{"formula": "Sr3Pd2Zn9", "sg": "Immm", "xc": "r2SCAN", "ρλ figure of merit along the worst transport axis [×10⁻¹⁶ Ω m²]": 22.9}